r2SCAN meta-GGA run on Li5AgCl6 (No. 12) finished: E_f = -1.82 eV per atom
DFT (PBEsol) run on GaSbTe3 (No. 11) finished: lowest optical phonon frequency at Γ (imaginary shown as negative) = 17.40 cm-1
r2SCAN meta-GGA run on C4H7BrINTe2 (No. 9) (remark: doubtful) finished: m_e* = 2.61 m_e
PBE0+SOC run on RbMgTlF4 (I4mm), +1.2% biaxial strain in the (001) plane finished: computed E_g (direct) = 5.878 eV
r2SCAN meta-GGA run on Sr2TiIrO6 (No. 225) finished: reflection dip wavelength λ_dip = 480 nm, R_min at the reflectivity dip = 23 %
r2SCAN meta-GGA run on BaPt2Ge2 (Cmcm) finished: nearest-neighbour Pt–Ge distance = 2.48 angstrom, nearest-neighbour Ba–Ge distance = 3.32 angstrom
r2SCAN meta-GGA run on Li2CdGeSe2Te2 (No. 42) finished: calculated density = 4.587 g/cm³, mean nearest-neighbor separation = 2.516 angstrom, lattice parameter a = 8.414 angstrom, lattice parameter b = 8.723 angstrom, c-axis lattice parameter = 12.07 angstrom, ⟨d⟩ from the Li site to its 4 NNs = 2.625 angstrom
r2SCAN+rVV10 run on SrAg2(CO3)2 (No. 147) finished: V_zz(C) = 3.00 ×10²¹ V/m², EFG asymmetry parameter η at the C site = 0.00, V_zz(O) = 12.1 ×10²¹ V/m², EFG asymmetry parameter η at the O site = 0.70, magnitude of C_Q(O) = 7.51 MHz, position of the highest-frequency peak in the oxygen NQR spectrum = 2.09 MHz